## HfSi3C4 [Amm2], chemically ordered, Pm
GFN1-xTB (tight binding) results
energy relative to the Amm2 order: 0.009 meV/atom